DFT results

Crystal & Symmetry & Functional & Result \\
\hline
LuAgTe2 & P-421m & r2SCAN & unit cell volume 229.6 Å³; number of formula units Z 2; volume per atom 28.70 Å³ \\
L10 HgPt & - & r²SCAN+D4 & volume of the conventional unit cell 34.82 Å³; number of atoms in the cell 2 \\
Cu$_7$Te & No. 225 & vdW-DF3-opt1 & unit-cell volume 417.7 Å³; number of formula units Z 4 \\
InGa$_2$Al$_3$As$_4$Bi$_2$ & No. 8 & HSE06 & volume of the conventional unit cell 637.1 Å³; number of atoms in the cell 24 \\